Simulation summary

formula, symmetry, functional, remark, softest phonon mode frequency (negative if unstable) [1/cm], highest lattice vibrational frequency [1/cm]
Ag2RhF5, Cmcm, r²SCAN, has imaginary modes, -63, 583